LDA predicts that orthorhombic Zr<sub>2</sub>Pt<sub>2</sub>Si<sub>3</sub>Ge (space group Pmm2, No. 25) has a unit cell volume of 129.3 Å³ and a number of formula units Z of 1.
PBE+U gives orthorhombic SrNdNiO<sub>4</sub> (space group Cmcm, No. 63) a unit cell volume of 364.3 Å³, a number of atoms in the cell of 28 and a volume per atom of 13.01 Å³.
PBEsol gives tetragonal Ba<sub>2</sub>ScAsS<sub>2</sub>O<sub>4</sub> (space group I4/mmm, No. 139) a unit cell volume of 323.6 Å³ and a number of formula units Z of 2.
LDA gives face-centered cubic Ru a unit cell volume (4 atoms) of 52.91 Å³.
PET-OMat-S (machine-learned potential) predicts that tetragonal In<sub>3</sub>Sb<sub>2</sub>P (space group I-4m2, No. 119) has a unit cell volume of 395.7 Å³, a number of atoms in the cell of 12 and a volume per atom of 32.98 Å³.
r2SCAN predicts that cubic SrAlBr<sub>6</sub> (space group Fm-3m, No. 225) has a unit cell volume (Z = 4) of 1325 Å³.
PBEsol gives PbFI (space group P4/nmm) a unit cell volume (Z = 2) of 156.9 Å³ and a volume per atom of 26.14 Å³.
PBEsol gives orthorhombic Cu<sub>2</sub>In<sub>3</sub>Sn (space group Fmm2, No. 42) a unit cell volume of 463.4 Å³ and a number of atoms in the cell of 24.